Calculated properties

ErNiIn2 (Cmcm) by DFT-r2SCAN → volume of the conventional unit cell 322.6 Å³, number of formula units Z 4
BeTaBC (P4/nmm, tetragonal) by DFT-PBE → volume of the conventional unit cell (Z = 2) 72.40 Å³
SnKP (P63mc, hexagonal) by DFT (LDA) → volume of the conventional unit cell 165.0 Å³, number of formula units Z 2, volume per atom 27.50 Å³
ordered Sn0.5Si0.5O2 (Immm, orthorhombic) by DFT-PBE → volume of the conventional unit cell (48 atoms) 495.7 Å³
NiSc (Pm-3m, cubic) by vdW-DF3-opt2 → volume of the conventional unit cell (2 atoms) 30.90 Å³, volume per atom 15.45 Å³
zinc-blende CdSe (F-43m, cubic) by PET-OMAD-S+D3(BJ) (machine-learned potential) → volume of the conventional unit cell 218.0 Å³, number of formula units Z 4
LuRbS2 (P63/mmc, hexagonal) by r²SCAN+rVV10 → volume of the conventional unit cell 205.2 Å³, number of formula units Z 2
GeBiS (C2/m) by rev-vdW-DF2 → volume of the conventional unit cell 323.5 Å³, number of atoms in the cell 12
CoMg2Se3 (P-3m1, trigonal) by r²SCAN+rVV10 → volume of the conventional unit cell (6 atoms) 115.8 Å³, volume per atom 19.30 Å³
CuWSe2 (P63mc, hexagonal) by DFT-HSE06 → volume of the conventional unit cell 144.5 Å³, number of atoms in the cell 8, volume per atom 18.06 Å³
IrCa2O4 (I4/mmm, tetragonal) by DFT (LDA) → volume of the conventional unit cell 170.9 Å³, number of atoms in the cell 14
NbTiC2 (R-3m, rhombohedral) by DFT-PBEsol → volume of the conventional unit cell (hexagonal axes, 12 atoms) 125.6 Å³, volume per atom 10.47 Å³
Zn2GeSiSb4 (I-4, tetragonal) by mBEEF → volume of the conventional unit cell 446.2 Å³, number of formula units Z 2, volume per atom 27.89 Å³
LaPtO3 (Pbcm) by DFT-r2SCAN → volume of the conventional unit cell 299.6 Å³, number of atoms in the cell 20
Fe3Mn5C4 (Amm2, orthorhombic) by DFT-r2SCAN → volume of the conventional unit cell (Z = 4) 465.1 Å³
V4SrO8 (C2/m, monoclinic) by r²SCAN+U → volume of the conventional unit cell 354.1 Å³, number of formula units Z 2
HgBaO2 (P21212, orthorhombic) by r²SCAN+rVV10 → volume of the conventional unit cell (8 atoms) 156.0 Å³
AlLuLi2O4 (I-42m, tetragonal) by DFT-PBEsol → volume of the conventional unit cell (Z = 2) 160.3 Å³, volume per atom 10.02 Å³
MgO (Fm-3m) by optB88-vdW → volume of the conventional unit cell 77.41 Å³, number of formula units Z 4
Sn2Fe3 (R-3m, rhombohedral) by MACE-MPA-0 (machine-learned potential) → volume of the conventional unit cell (hexagonal axes) 488.2 Å³, number of atoms in the cell 30
BeMgS2 (Pnma, orthorhombic) by r²SCAN+rVV10 → volume of the conventional unit cell (16 atoms) 272.0 Å³
C4H4N8 (P21/c, monoclinic) by DFT-r2SCAN → volume of the conventional unit cell 336.0 Å³, number of atoms in the cell 32
Suzuki phase MgLi6F8 by DFT-r2SCAN → volume of the conventional unit cell (60 atoms) 536.4 Å³
Sr3GeO5 (Pa-3, cubic) by r²SCAN+rVV10 → volume of the conventional unit cell (Z = 8) 1093 Å³
TaOBr2 (Pmmn) by r²SCAN+rVV10 → volume of the conventional unit cell 361.6 Å³, number of atoms in the cell 16
arsenopyrite-type FeSbS by DFT-r2SCAN → volume of the conventional unit cell 197.2 Å³, number of atoms in the cell 12, volume per atom 16.44 Å³
Ag3Sn2Ge3P6 (I-43m) by DFT-r2SCAN → volume of the conventional unit cell (Z = 4) 1172 Å³
TaNb7Mn16Sn8 (Pmm2) by DFT-r2SCAN → volume of the conventional unit cell 543.4 Å³, number of formula units Z 1
AlFeSc4 (C2/c, monoclinic) by DFT-r2SCAN → volume of the conventional unit cell (24 atoms) 509.5 Å³
CeGa6 (P4/nbm) by DFT-r2SCAN → volume of the conventional unit cell 278.9 Å³, number of atoms in the cell 14
PtLuTe (P4/nmm, tetragonal) by r²SCAN+rVV10 → volume of the conventional unit cell (Z = 2) 138.1 Å³, volume per atom 23.02 Å³
NiPd4Co5 (P3m1, trigonal) by MACE-MPA-0 (machine-learned potential) → volume of the conventional unit cell (10 atoms) 129.5 Å³